{"compound": "La8RhAg2", "space_group": "C2/m", "method": "r²SCAN", "EFG Vzz (Rh) [×10²¹ V/m²]": 5.06, "ηQ(Rh)": 0.02, "EFG Vzz (Ag) [×10²¹ V/m²]": 7.81, "ηQ(Ag)": 0.49}
{"compound": "xenotime terbium orthophosphate", "system": "self-trapped hole polaron", "method": "r²SCAN", "trapping energy [eV]": 0.53, "energy level above the valence band maximum [eV]": 1.67, "structural distortion energy ΔE_dist [eV]": 1.14, "barrier height for site-to-site hopping [eV]": 0.20}